Computed values

| Formula | Space group | Theory | Density [g/cm³] | Energy above competing phases [meV/atom] | Cohesive energy [eV/atom] |
|---|---|---|---|---|---|
| Rb2SnAs2 | Ibam, no. 72 | r2SCAN+rVV10 | 4.06 | -7 | 2.80 |
| Rb2CuTaS4 | F222, no. 22 | r2SCAN+rVV10 | 4.12 | -10 | 4.57 |